{"compound": "tetragonal SrMgSn intermetallic", "space_group": "P4/nmm", "method": "DFT-r2SCAN", "average Bader volume of Sr [Å^3]": 22.8, "average Bader volume of Mg [Å^3]": 8.4, "average Bader volume of Sn [Å^3]": 59.5}